Calculated properties

compound & space group & case & method & remark & result \\
\hline
Sb2Te2Se & R3m & electrons & r²SCAN with spin–orbit coupling & The undoped crystal's own electrons and holes change the coefficient by 10 μV/K or more up to 10¹⁸ per cm³ at 300 K, up to 10¹⁹ at 600 K and up to 10²⁰ at 900 K, and the second set's often at heavier doping and lower temperature too. Those values, of which some even have their sign reversed, hang on the gap, and on giving electrons and holes the same relaxation time. r2SCAN usually makes a gap too narrow. HSE06 gives these bands a gap of 0.28 eV & Seebeck coefficient at 300 K (doping 1e+18 per cm³) -275 μV/K; Seebeck coefficient at 300 K (doping 1e+19 per cm³) -146 μV/K; Seebeck coefficient at 300 K (doping 1e+20 per cm³) -76 μV/K; Seebeck coefficient at 300 K (doping 1e+21 per cm³) -51 μV/K \\
AlGaZnTeSe$_{3}$ & P1 & free carriers (electrons) & HSE06 with spin–orbit coupling & - & Seebeck coefficient at 300 K (doping 1e+18 per cm³) -293 μV/K; Seebeck coefficient at 300 K (doping 1e+19 per cm³) -134 μV/K; Seebeck coefficient at 300 K (doping 1e+20 per cm³) -84 μV/K; Seebeck coefficient at 300 K (doping 1e+21 per cm³) -38 μV/K \\
K$_{2}$GeSe$_{3}$ & P-1 & p-type carriers & HSE06 with spin–orbit coupling & - & Seebeck coefficient at 300 K (doping 1e+18 per cm³) 634 μV/K; Seebeck coefficient at 300 K (doping 1e+19 per cm³) 436 μV/K; Seebeck coefficient at 300 K (doping 1e+20 per cm³) 242 μV/K; Seebeck coefficient at 300 K (doping 1e+21 per cm³) 78 μV/K \\
AlMg$_{2}$AgTe$_{4}$ & I-42m & p-type carriers & HSE06 with spin–orbit coupling & - & Seebeck coefficient at 300 K (doping 1e+18 per cm³) 481 μV/K; Seebeck coefficient at 300 K (doping 1e+19 per cm³) 293 μV/K; Seebeck coefficient at 300 K (doping 1e+20 per cm³) 144 μV/K; Seebeck coefficient at 300 K (doping 1e+21 per cm³) 49 μV/K \\
CaSr$_{2}$O$_{3}$ & Fddd & free carriers (electrons) & r²SCAN with spin–orbit coupling & - & Seebeck coefficient at 300 K (doping 1e+18 per cm³) -522 μV/K; Seebeck coefficient at 300 K (doping 1e+19 per cm³) -325 μV/K; Seebeck coefficient at 300 K (doping 1e+20 per cm³) -145 μV/K; Seebeck coefficient at 300 K (doping 1e+21 per cm³) -37 μV/K \\
Sr$_{3}$As$_{4}$ & Fdd2 & free carriers (electrons) & HSE06 with spin–orbit coupling & - & Seebeck coefficient at 300 K (doping 1e+18 per cm³) -415 μV/K; Seebeck coefficient at 300 K (doping 1e+19 per cm³) -245 μV/K; Seebeck coefficient at 300 K (doping 1e+20 per cm³) -142 μV/K; Seebeck coefficient at 300 K (doping 1e+21 per cm³) -40 μV/K \\
Au$_{2}$ZnF$_{8}$ & P2$_{1}$/c & p-type carriers & r²SCAN with spin–orbit coupling & The holes are so heavy that they may hop rather than move in bands, which the calculation assumes & Seebeck coefficient at 300 K (doping 1e+18 per cm³) 803 μV/K; Seebeck coefficient at 300 K (doping 1e+19 per cm³) 604 μV/K; Seebeck coefficient at 300 K (doping 1e+20 per cm³) 406 μV/K; Seebeck coefficient at 300 K (doping 1e+21 per cm³) 208 μV/K \\
Ga2SnTe & I-42d & holes & HSE06 with spin–orbit coupling & - & Seebeck coefficient at 300 K (doping 1e+18 per cm³) 414 μV/K; Seebeck coefficient at 300 K (doping 1e+19 per cm³) 223 μV/K; Seebeck coefficient at 300 K (doping 1e+20 per cm³) 80 μV/K; Seebeck coefficient at 300 K (doping 1e+21 per cm³) 33 μV/K \\
ZrAsO$_{4}$ & Cm & free carriers (electrons) & r²SCAN with spin–orbit coupling & - & Seebeck coefficient at 300 K (doping 1e+18 per cm³) -609 μV/K; Seebeck coefficient at 300 K (doping 1e+19 per cm³) -412 μV/K; Seebeck coefficient at 300 K (doping 1e+20 per cm³) -224 μV/K; Seebeck coefficient at 300 K (doping 1e+21 per cm³) -79 μV/K \\
Sr$_{7}$SnB$_{6}$O$_{18}$ & R-3 & free carriers (electrons) & HSE06 with spin–orbit coupling & - & Seebeck coefficient at 300 K (doping 1e+18 per cm³) -430 μV/K; Seebeck coefficient at 300 K (doping 1e+19 per cm³) -237 μV/K; Seebeck coefficient at 300 K (doping 1e+20 per cm³) -83 μV/K; Seebeck coefficient at 300 K (doping 1e+21 per cm³) -16 μV/K \\
titanium niobium oxide (TiNb$_{2}$O$_{7}$) & Cm & free carriers (electrons) & HSE06 with spin–orbit coupling & - & Seebeck coefficient at 300 K (doping 1e+18 per cm³) -543 μV/K; Seebeck coefficient at 300 K (doping 1e+19 per cm³) -346 μV/K; Seebeck coefficient at 300 K (doping 1e+20 per cm³) -162 μV/K; Seebeck coefficient at 300 K (doping 1e+21 per cm³) -10 μV/K \\
CeAsO$_{4}$F & Pnma & free carriers (electrons) & r²SCAN with spin–orbit coupling & The undoped crystal's own electrons and holes change the coefficient by 10 μV/K or more up to 10¹⁸ per cm³ at 900 K, and the second set's often at heavier doping and lower temperature too. Those values hang on the gap, and on giving electrons and holes the same relaxation time. r2SCAN usually makes a gap too narrow; The electrons are so heavy that they may hop rather than move in bands, which the calculation assumes & Seebeck coefficient at 300 K (doping 1e+18 per cm³) -886 μV/K; Seebeck coefficient at 300 K (doping 1e+19 per cm³) -688 μV/K; Seebeck coefficient at 300 K (doping 1e+20 per cm³) -489 μV/K; Seebeck coefficient at 300 K (doping 1e+21 per cm³) -291 μV/K \\
In$_{2}$Ca$_{3}$P$_{4}$ & Pnnm & p-type carriers & r²SCAN with spin–orbit coupling & - & Seebeck coefficient at 300 K (doping 1e+18 per cm³) 381 μV/K; Seebeck coefficient at 300 K (doping 1e+19 per cm³) 195 μV/K; Seebeck coefficient at 300 K (doping 1e+20 per cm³) 75 μV/K; Seebeck coefficient at 300 K (doping 1e+21 per cm³) 37 μV/K \\
SrYCuSe2S & Cmcm & electrons & r²SCAN with spin–orbit coupling & - & Seebeck coefficient at 300 K (doping 1e+18 per cm³) -431 μV/K; Seebeck coefficient at 300 K (doping 1e+19 per cm³) -238 μV/K; Seebeck coefficient at 300 K (doping 1e+20 per cm³) -83 μV/K \\
Ca$_{2}$CN$_{2}$F$_{2}$ & P-3m1 & p-type carriers & r²SCAN with spin–orbit coupling & The holes are so heavy that they may hop rather than move in bands, which the calculation assumes & Seebeck coefficient at 300 K (doping 1e+18 per cm³) 780 μV/K; Seebeck coefficient at 300 K (doping 1e+19 per cm³) 581 μV/K; Seebeck coefficient at 300 K (doping 1e+20 per cm³) 383 μV/K; Seebeck coefficient at 300 K (doping 1e+21 per cm³) 188 μV/K \\
CsYbBr3 & Pm-3m & electrons & r²SCAN with spin–orbit coupling & The undoped crystal's own electrons and holes change the coefficient by 10 μV/K or more up to 10¹⁹ per cm³ at 600 K and up to 10¹⁹ at 900 K, and the second set's often at heavier doping and lower temperature too. Those values hang on the gap, and on giving electrons and holes the same relaxation time. r2SCAN usually makes a gap too narrow. HSE06 gives these bands a gap of 2.36 eV & Seebeck coefficient at 300 K (doping 1e+18 per cm³) -346 μV/K; Seebeck coefficient at 300 K (doping 1e+19 per cm³) -163 μV/K; Seebeck coefficient at 300 K (doping 1e+20 per cm³) -54 μV/K; Seebeck coefficient at 300 K (doping 1e+21 per cm³) -45 μV/K \\
Sm$_{2}$SCl$_{4}$ & C2/c & p-type carriers & r²SCAN with spin–orbit coupling & - & Seebeck coefficient at 300 K (doping 1e+18 per cm³) 698 μV/K; Seebeck coefficient at 300 K (doping 1e+19 per cm³) 500 μV/K; Seebeck coefficient at 300 K (doping 1e+20 per cm³) 303 μV/K; Seebeck coefficient at 300 K (doping 1e+21 per cm³) 118 μV/K \\
CaBaTe$_{4}$ & P4/nbm & p-type carriers & r²SCAN with spin–orbit coupling & The undoped crystal's own electrons and holes change the coefficient by 10 μV/K or more up to 10¹⁹ per cm³ at 600 K and up to 10¹⁹ at 900 K, and the second set's often at heavier doping and lower temperature too. Those values, of which some even have their sign reversed, hang on the gap, and on giving electrons and holes the same relaxation time. r2SCAN usually makes a gap too narrow. HSE06 gives these bands a gap of 0.80 eV & Seebeck coefficient at 300 K (doping 1e+18 per cm³) 405 μV/K; Seebeck coefficient at 300 K (doping 1e+19 per cm³) 215 μV/K; Seebeck coefficient at 300 K (doping 1e+20 per cm³) 74 μV/K \\
Si$_{2}$CN$_{4}$ & Aea2 & free carriers (electrons) & HSE06 with spin–orbit coupling & - & Seebeck coefficient at 300 K (doping 1e+18 per cm³) -572 μV/K; Seebeck coefficient at 300 K (doping 1e+19 per cm³) -374 μV/K; Seebeck coefficient at 300 K (doping 1e+20 per cm³) -184 μV/K; Seebeck coefficient at 300 K (doping 1e+21 per cm³) -63 μV/K \\
Hg$_{4}$TeS$_{3}$ & Pmn2$_{1}$ & free carriers (electrons) & r²SCAN with spin–orbit coupling & The undoped crystal's own electrons and holes change the coefficient by 10 μV/K or more up to 10¹⁸ per cm³ at 300 K, up to 10¹⁹ at 600 K and up to 10¹⁹ at 900 K, and the second set's often at heavier doping and lower temperature too. Those values hang on the gap, and on giving electrons and holes the same relaxation time. r2SCAN usually makes a gap too narrow & Seebeck coefficient at 300 K (doping 1e+18 per cm³) -82 μV/K; Seebeck coefficient at 300 K (doping 1e+19 per cm³) -46 μV/K \\
C$_{12}$H$_{10}$Cl$_{2}$HgN$_{2}$O$_{4}$ & P-1 & free carriers (electrons) & HSE06 with spin–orbit coupling & The electrons are so heavy that they may hop rather than move in bands, which the calculation assumes & Seebeck coefficient at 300 K (doping 1e+18 per cm³) -649 μV/K; Seebeck coefficient at 300 K (doping 1e+19 per cm³) -450 μV/K; Seebeck coefficient at 300 K (doping 1e+20 per cm³) -253 μV/K; Seebeck coefficient at 300 K (doping 1e+21 per cm³) -77 μV/K \\
scheelite-type barium tungstate & I4$_{1}$/a & free carriers (electrons) & r²SCAN with spin–orbit coupling & - & Seebeck coefficient at 300 K (doping 1e+18 per cm³) -704 μV/K; Seebeck coefficient at 300 K (doping 1e+19 per cm³) -506 μV/K; Seebeck coefficient at 300 K (doping 1e+20 per cm³) -313 μV/K; Seebeck coefficient at 300 K (doping 1e+21 per cm³) -147 μV/K \\
Pd$_{2}$BaP$_{4}$ & I4/mmm & free carriers (electrons) & r²SCAN with spin–orbit coupling & The undoped crystal's own electrons and holes change the coefficient by 10 μV/K or more up to 10²¹ per cm³ at 300 K, up to 10²¹ at 600 K and up to 10²¹ at 900 K, and the second set's often at heavier doping and lower temperature too. Those values, of which some even have their sign reversed, hang on the overlap, and on giving electrons and holes the same relaxation time. r2SCAN can close a real gap. HSE06 gives these bands no gap & Seebeck coefficient at 300 K (doping 1e+18 per cm³) 23 μV/K; Seebeck coefficient at 300 K (doping 1e+19 per cm³) 23 μV/K; Seebeck coefficient at 300 K (doping 1e+20 per cm³) 23 μV/K; Seebeck coefficient at 300 K (doping 1e+21 per cm³) 13 μV/K \\
zinc chromate (ZnCrO$_{4}$) & Cmcm & free carriers (electrons) & HSE06 with spin–orbit coupling & - & Seebeck coefficient at 300 K (doping 1e+18 per cm³) -620 μV/K; Seebeck coefficient at 300 K (doping 1e+19 per cm³) -423 μV/K; Seebeck coefficient at 300 K (doping 1e+20 per cm³) -233 μV/K; Seebeck coefficient at 300 K (doping 1e+21 per cm³) -99 μV/K \\